{"formula": "Ba₂SnF₈", "sg": "C2/m", "xc": "r2SCAN meta-GGA", "mean voltage with Li down to 1.5 V [V]": 2.78, "capacity for Li down to 1.5 V [mAh/g]": 197, "change of volume with Li down to 1.5 V [%]": -4}